Calculated properties

Calculations on CaGe3S4 (Pm) with r2SCAN+rVV10 yield a conduction-band effective mass of 0.32 m₀.
Calculations on Na2CaMnCl6 (R3) with r2SCAN+U+rVV10 yield a conduction-band effective mass of 18.00 m₀.
With r2SCAN+rVV10, we obtain for PbEu3I8 (P3m1) a conduction-band effective mass of 0.45 m₀.
Calculations on Tl3CrBr6 (P21/c) with r2SCAN+U+rVV10 yield a conduction-band effective mass of 1.60 m₀.
With r²SCAN, we obtain for Cu2MoO4 (Fddd) a conduction-band effective mass of 0.84 m₀.
With OFR2, we obtain for LiH3NBr (P21) a conduction-band effective mass of 0.44 m₀.
With r2SCAN+rVV10, we obtain for LiTlSr2Br6 (R3) a conduction-band effective mass of 0.95 m₀.
With DFT-LDA, we obtain for BaCu2TiS4 (I222) (under 4.5 GPa pressure) a conduction-band effective mass of 0.46 m₀.
With r2SCAN+rVV10, we obtain for Na3Bi2ScTe6 (C2/m) a conduction-band effective mass of 0.82 m₀.
With HSEsol, we obtain for ordered Cs0.5Rb1.5S (P-4m2) a conduction-band effective mass of 0.35 m₀.
Calculations on AlVO4 (Cmcm) with DFT-LDA (remark: doubtful) yield a conduction-band effective mass of 2.18 m₀.
Calculations on C10H11ClN2O2S (P-1) with r2SCAN+rVV10 yield a conduction-band effective mass of 12.00 m₀.
Calculations on Cs2HfCl4F2 (C2/m) with r2SCAN+rVV10 yield a conduction-band effective mass of 2.60 m₀.
Calculations on Mg3CdTi4N8 (P1) with r²SCAN yield a conduction-band effective mass of 1.23 m₀.
With r2SCAN+rVV10, we obtain for C28H34N4O2 (P-1) a conduction-band effective mass of 7.10 m₀.
Calculations on K5AgO2Se (P4/mmm) (-2% strain applied along the [001] axis) with DFT-LDA yield a conduction-band effective mass of 0.50 m₀.
With r²SCAN, we obtain for CaHgSe2 (R-3m) a conduction-band effective mass of 0.12 m₀.
With PBEsol+D3(BJ), we obtain for Al2BP2As (P3m1) a conduction-band effective mass of 0.34 m₀.
With GGA-PBEsol, we obtain for SiO2 (P6322) (uniaxial strain ∥ [11-20]: -2.4%, transverse dimensions constant) a conduction-band effective mass of 0.56 m₀. In experiments on SiO2 (amorphous), the electron mass is 0.5 m_e (film, tunnelling effective mass, thermally grown thin oxide, Fowler-Nordheim tunnelling).
Calculations on Al4PAsSb2 (Cm) with GGA-PBEsol yield a conduction-band effective mass of 0.34 m₀.
Calculations on a sheet of P2S3 (Pmn21) (3-layer-thick film) with r2SCAN+D3(BJ) yield a conduction-band effective mass of 1.25 m₀.
With r²SCAN, we obtain for Na3Y2RhO6 (C2/m) a conduction-band effective mass of 2.50 m₀.
With r²SCAN, we obtain for Rb2AsPS4 (P1) (remark: doubtful) a conduction-band effective mass of 1.64 m₀.
With r2SCAN+rVV10, we obtain for SrAg2NpBr8 (P-1) a conduction-band effective mass of 16.00 m₀.
Calculations on C24H20Si (P-421c) with rVV10 yield a conduction-band effective mass of 1.71 m₀.
Calculations on SrSeS (Cmcm) with vdW-DF3-opt1 yield a conduction-band effective mass of 0.41 m₀.
Calculations on HgFeHF6 (P1) with r2SCAN+U yield a conduction-band effective mass of 0.89 m₀.
Calculations on Mg2IBr3 (P-3m1) with r2SCAN+rVV10 yield a conduction-band effective mass of 0.30 m₀.
With r2SCAN+U, we obtain for Mg2HfVO6 (P1) a conduction-band effective mass of 5.80 m₀.
With GGA-PBEsol, we obtain for BaBO3 (P1) a conduction-band effective mass of 0.93 m₀.
Calculations on NaHgTe (C2/m) with DFT-LDA yield a conduction-band effective mass of 0.26 m₀.
With r²SCAN, we obtain for InGa2AlSb4 (I-4) a conduction-band effective mass of 0.04 m₀.